First-principles data

mikasaite (Fe2(SO4)3) was studied in r2SCAN+U, where its Vzz at the S nucleus equals 0.97 ×10²¹ V/m², its quadrupole asymmetry parameter for sulfur equals 0.73, its magnitude of the S quadrupole coupling constant equals 1.63 MHz and its highest ν_NQR(S) equals 0.886 MHz.
dysprosium nickel aluminum sulfide (Dy3NiAlS7) (space group P6_3) was studied in DFT (r2SCAN), where its Vzz at the Ni nucleus equals 1.10 ×10²¹ V/m², its quadrupole asymmetry parameter for nickel equals 0.00, its magnitude of the Ni quadrupole coupling constant equals 4.31 MHz, its highest ν_NQR(Ni) equals 2.15 MHz, its Vzz at the Al nucleus equals -0.189 ×10²¹ V/m² and its quadrupole asymmetry parameter for aluminum equals 0.00.
Within DFT (r2SCAN), potassium iridium hydride (K4IrH6) (space group Im-3m) is found to have a Vzz at the K nucleus of -6.50 ×10²¹ V/m², a quadrupole asymmetry parameter for potassium of 0.00, a magnitude of the K quadrupole coupling constant of 9.47 MHz, a highest ν_NQR(K) of 4.74 MHz, a Vzz at the Ir nucleus of 0.00 ×10²¹ V/m² and a Vzz at the H nucleus of 1.13 ×10²¹ V/m².
Within r2SCAN+rVV10, sodium zinc phosphide (Na4ZnP2) (space group R-3m) is found to have a Vzz at the Zn nucleus of -17.7 ×10²¹ V/m², a quadrupole asymmetry parameter for zinc of 0.00, a magnitude of the Zn quadrupole coupling constant of 52.3 MHz, a highest ν_NQR(Zn) of 15.7 MHz, a Vzz at the P nucleus of 2.35 ×10²¹ V/m² and a quadrupole asymmetry parameter for phosphorus of 0.00.
Within DFT (r2SCAN), protactinium iron boride (PaFe2B6) (space group Immm) is found to have a Vzz at the Fe nucleus of -4.83 ×10²¹ V/m² and a quadrupole asymmetry parameter for iron of 0.88.
Within DFT (r2SCAN), elpasolite K2NaYF6 is found to have a Vzz at the K nucleus of 0.00 ×10²¹ V/m², a Vzz at the Na nucleus of 0.00 ×10²¹ V/m², a Vzz at the Y nucleus of 0.00 ×10²¹ V/m², a Vzz at the F nucleus of -0.40 ×10²¹ V/m² and a quadrupole asymmetry parameter for fluorine of 0.00.
Within DFT (r2SCAN), PdCuAu (space group I4mm) is found to have a Vzz at the Pd nucleus of 1.36 ×10²¹ V/m², a quadrupole asymmetry parameter for palladium of 0.00, a magnitude of the Pd quadrupole coupling constant of 21.7 MHz, a highest ν_NQR(Pd) of 6.50 MHz, a Vzz at the Cu nucleus of -0.44 ×10²¹ V/m² and a quadrupole asymmetry parameter for copper of 0.00.
silver iridium sulfide (AgIr4S8) (space group C2/m) was studied in DFT (r2SCAN), where its Vzz at the Ag nucleus equals -19.2 ×10²¹ V/m² and its quadrupole asymmetry parameter for silver equals 0.08.
lanthanum nickel palladium silicide (La2Ni3PdSi4) (space group P-4m2) was studied in DFT (r2SCAN), where its Vzz at the La nucleus equals 4.01 ×10²¹ V/m², its quadrupole asymmetry parameter for lanthanum equals 0.06, its magnitude of the La quadrupole coupling constant equals 20.0 MHz, its highest ν_NQR(La) equals 4.28 MHz, its Vzz at the Pd nucleus equals 0.54 ×10²¹ V/m² and its quadrupole asymmetry parameter for palladium equals 0.00.
Within DFT (r2SCAN), Au6ZnGe2 (space group C2/m) is found to have a Vzz at the Zn nucleus of 4.52 ×10²¹ V/m², a quadrupole asymmetry parameter for zinc of 0.25, a magnitude of the Zn quadrupole coupling constant of 13.3 MHz, a highest ν_NQR(Zn) of 3.95 MHz, a Vzz at the Ge nucleus of -5.26 ×10²¹ V/m² and a quadrupole asymmetry parameter for germanium of 0.90.
Within DFT (r2SCAN), BaCa4Au2 (space group P21/m) is found to have a Vzz at the Ba nucleus of 4.32 ×10²¹ V/m², a quadrupole asymmetry parameter for barium of 0.82, a magnitude of the Ba quadrupole coupling constant of 24.6 MHz and a highest ν_NQR(Ba) of 13.6 MHz.
Within r2SCAN+rVV10, CrPSe3 (space group Pnma) is found to have a Vzz at the Cr nucleus of 0.95 ×10²¹ V/m², a quadrupole asymmetry parameter for chromium of 0.32, a magnitude of the Cr quadrupole coupling constant of 3.43 MHz, a highest ν_NQR(Cr) of 1.75 MHz, a Vzz at the P nucleus of -6.63 ×10²¹ V/m² and a quadrupole asymmetry parameter for phosphorus of 0.15.
calcium magnesium bismuth arsenide (CaMg2BiAs) (space group P3m1) was studied in r2SCAN+rVV10, where its Vzz at the Ca nucleus equals 0.013 ×10²¹ V/m², its quadrupole asymmetry parameter for calcium equals 0.00, its magnitude of the Ca quadrupole coupling constant equals 0.013 MHz, its highest ν_NQR(Ca) equals 0.003 MHz, its Vzz at the Bi nucleus equals 18.3 ×10²¹ V/m² and its quadrupole asymmetry parameter for bismuth equals 0.00.
EuTaO4 (space group C2/c) was studied in DFT (r2SCAN), where its Vzz at the Ta nucleus equals -23.4 ×10²¹ V/m², its quadrupole asymmetry parameter for tantalum equals 0.09, its magnitude of the Ta quadrupole coupling constant equals 1795 MHz and its highest ν_NQR(Ta) equals 384 MHz.
Y6SnAs2Te3 (space group C2/m) was studied in r2SCAN+rVV10, where its Vzz at the Sn nucleus equals 1.32 ×10²¹ V/m², its quadrupole asymmetry parameter for tin equals 0.11, its Vzz at the As nucleus equals -1.15 ×10²¹ V/m², its quadrupole asymmetry parameter for arsenic equals 0.65, its magnitude of the As quadrupole coupling constant equals 8.62 MHz and its highest ν_NQR(As) equals 4.61 MHz.
Within r2SCAN+rVV10, AgCu2SbTe4 (space group I-42m) is found to have a Vzz at the Ag nucleus of 0.24 ×10²¹ V/m², a quadrupole asymmetry parameter for silver of 0.00, a Vzz at the Cu nucleus of -0.79 ×10²¹ V/m², a quadrupole asymmetry parameter for copper of 0.00, a magnitude of the Cu quadrupole coupling constant of 4.19 MHz and a highest ν_NQR(Cu) of 2.10 MHz.
the Nb-Co-Rh compound NbCoRh (space group Ima2) was studied in DFT (r2SCAN), where its Vzz at the Nb nucleus equals -3.44 ×10²¹ V/m², its quadrupole asymmetry parameter for niobium equals 0.08, its magnitude of the Nb quadrupole coupling constant equals 26.6 MHz, its highest ν_NQR(Nb) equals 4.44 MHz, its Vzz at the Co nucleus equals -2.09 ×10²¹ V/m² and its quadrupole asymmetry parameter for cobalt equals 0.19.
Within DFT (r2SCAN), Hf3Zr2Ni2 (space group C2/m) is found to have a Vzz at the Zr nucleus of 2.59 ×10²¹ V/m², a quadrupole asymmetry parameter for zirconium of 0.70, a magnitude of the Zr quadrupole coupling constant of 11.0 MHz, a highest ν_NQR(Zr) of 3.06 MHz, a Vzz at the Ni nucleus of 4.87 ×10²¹ V/m² and a quadrupole asymmetry parameter for nickel of 0.70.
Within DFT (r2SCAN), nickel gallium arsenide (Ni12GaAs3) (space group P4/mmm) is found to have a Vzz at the Ga nucleus of 0.02 ×10²¹ V/m².
Within DFT (r2SCAN), the La-Sc-Pt compound La5Sc4Pt4 (space group I4/m) is found to have a Vzz at the Sc nucleus of 2.89 ×10²¹ V/m², a quadrupole asymmetry parameter for scandium of 0.42, a magnitude of the Sc quadrupole coupling constant of 15.4 MHz and a highest ν_NQR(Sc) of 3.23 MHz.
cesium thallium fluoride (Cs2TlF5) (space group C2/m) was studied in DFT (r2SCAN), where its Vzz at the Tl nucleus equals -10.1 ×10²¹ V/m² and its quadrupole asymmetry parameter for thallium equals 0.74.
barium magnesium antimonide (Ba2MgSb2) (space group Cmc2_1) was studied in r2SCAN+rVV10, where its Vzz at the Mg nucleus equals -0.76 ×10²¹ V/m², its quadrupole asymmetry parameter for magnesium equals 0.63, its magnitude of the Mg quadrupole coupling constant equals 3.63 MHz and its highest ν_NQR(Mg) equals 1.02 MHz.
Within DFT (r2SCAN), Hf8Sb2As (space group C2/m) is found to have a Vzz at the Sb nucleus of -7.72 ×10²¹ V/m², a quadrupole asymmetry parameter for antimony of 0.51, a magnitude of the Sb quadrupole coupling constant of 101 MHz, a highest ν_NQR(Sb) of 29.1 MHz, a Vzz at the As nucleus of 2.77 ×10²¹ V/m² and a quadrupole asymmetry parameter for arsenic of 0.25.
scandium zirconium indium nitride (Sc4Zr2In3N3) (space group C2/c) was studied in DFT (r2SCAN), where its Vzz at the Zr nucleus equals 3.64 ×10²¹ V/m², its quadrupole asymmetry parameter for zirconium equals 0.16, its magnitude of the Zr quadrupole coupling constant equals 15.5 MHz and its highest ν_NQR(Zr) equals 4.62 MHz.
the Zr-Ir-Ga compound Zr4IrGa (space group I422) was studied in DFT (r2SCAN), where its Vzz at the Zr nucleus equals 8.04 ×10²¹ V/m², its quadrupole asymmetry parameter for zirconium equals 0.62, its magnitude of the Zr quadrupole coupling constant equals 34.2 MHz, its highest ν_NQR(Zr) equals 9.64 MHz, its Vzz at the Ga nucleus equals 4.65 ×10²¹ V/m² and its quadrupole asymmetry parameter for gallium equals 0.00.
Within r2SCAN+rVV10, LaTe (space group P63/mmc) is found to have a Vzz at the La nucleus of -7.75 ×10²¹ V/m², a quadrupole asymmetry parameter for lanthanum of 0.00, a magnitude of the La quadrupole coupling constant of 38.6 MHz, a highest ν_NQR(La) of 8.27 MHz, a Vzz at the Te nucleus of 4.55 ×10²¹ V/m² and a quadrupole asymmetry parameter for tellurium of 0.00.
the Li-Cd-Al compound Li4CdAl3 (space group P-4m2) was studied in DFT (r2SCAN), where its Vzz at the Cd nucleus equals -1.08 ×10²¹ V/m² and its quadrupole asymmetry parameter for cadmium equals 0.00.
Within DFT (r2SCAN), Sc5SbSe5 (space group C2/m) is found to have a Vzz at the Sb nucleus of 1.47 ×10²¹ V/m², a quadrupole asymmetry parameter for antimony of 0.18, a magnitude of the Sb quadrupole coupling constant of 19.2 MHz and a highest ν_NQR(Sb) of 5.74 MHz.
the Y-Mg-Ga compound YMg2Ga9 (space group P4/mmm) was studied in DFT (r2SCAN), where its Vzz at the Y nucleus equals 1.15 ×10²¹ V/m², its quadrupole asymmetry parameter for yttrium equals 0.00, its Vzz at the Mg nucleus equals 0.08 ×10²¹ V/m², its quadrupole asymmetry parameter for magnesium equals 0.00, its magnitude of the Mg quadrupole coupling constant equals 0.397 MHz and its highest ν_NQR(Mg) equals 0.119 MHz.
Within DFT (r2SCAN), zirconium silicide (Zr8Si) (space group I4/mmm) is found to have a Vzz at the Si nucleus of -1.09 ×10²¹ V/m² and a quadrupole asymmetry parameter for silicon of 0.00.
Within r2SCAN+rVV10, OsBrCl3 (space group P2_1/c) is found to have a Vzz at the Br nucleus of 28.8 ×10²¹ V/m², a quadrupole asymmetry parameter for bromine of 0.19, a magnitude of the Br quadrupole coupling constant of 215 MHz and a highest ν_NQR(Br) of 108 MHz.
Within r2SCAN+rVV10, BaSnSiS4 (space group P21/m) is found to have a Vzz at the Ba nucleus of 5.04 ×10²¹ V/m², a quadrupole asymmetry parameter for barium of 0.45, a magnitude of the Ba quadrupole coupling constant of 28.7 MHz, a highest ν_NQR(Ba) of 14.8 MHz, a Vzz at the Sn nucleus of 11.6 ×10²¹ V/m² and a quadrupole asymmetry parameter for tin of 0.82.